Calculated properties

Compound, Functional, Remark, Theoretical E_Tauc [eV], Refractive index (633 nm)
amorphous 28.9Al2O3–19Y2O3–17.4B2O3–34.7SiO2 (mol%), r2SCAN with HSE06's shift, a learned potential made the glass, 6.416, 1.689
amorphous 90.5Al2O3–9.5ZrO2 (mol%), r2SCAN with HSE06's shift, a learned potential made the glass, 5.802, 1.712
amorphous 62.1SiO2–14.9Y2O3–23MgO (mol%), r2SCAN with HSE06's shift, a learned potential made the glass, 6.401, 1.662
amorphous 58.2SiO2–23.4Y2O3–18.4Al2O3 (mol%), r2SCAN with HSE06's shift, a learned potential made the glass, 6.262, 1.726